intermetallic Ca12Mg2Cu5 (space group Imm2) by r²SCAN => unit cell volume (38 atoms) 1162 Å³
intermetallic LiMgAgSn (space group F-43m) by optB88-vdW => volume of the unit cell 308.6 Å³, number of atoms in the cell 16
silver gold zinc oxide Ag3AuZn2O8 (space group P-1) by r²SCAN => unit cell volume (Z = 1) 164.3 Å³
niobium manganese carbide Nb3MnC (space group Cm) by r²SCAN => cell volume V (10 atoms) 155.4 Å³
SnWS3Se (space group Pm) by r2SCAN+rVV10 => cell volume V 133.8 Å³, number of formula units Z 1, volume per atom 22.30 Å³
rubidium gold bromide Rb2AuBr (space group R-3m) by PBEsol => unit cell volume (hexagonal axes) 484.6 Å³, number of formula units Z 3, volume per atom 40.38 Å³
intermetallic Mg2AgCd (space group Fm-3m) by LDA => conventional cell volume (Z = 4) 290.4 Å³
barium niobium vanadium oxide Ba5Nb2V2O15 (space group P-3m1) by PBE+U => volume of the unit cell (Z = 1) 341.5 Å³, volume per atom 14.23 Å³
Na2LiNiH6 (space group Fm-3m) by r²SCAN => unit cell volume (40 atoms) 351.2 Å³
β-elemental tin (space group I41/amd) by CHGNet 0.3.0 (machine-learned potential) => unit cell volume 120.5 Å³, number of atoms in the cell 4, volume per atom 30.13 Å³
GaInAsSb (space group Pmm2) by LDA => volume of the unit cell 112.2 Å³, number of atoms in the cell 4, volume per atom 28.04 Å³
hafnium indium selenide HfInSe2 (space group R-3m) by PBEsol => unit-cell volume (hexagonal axes) 314.5 Å³, number of formula units Z 3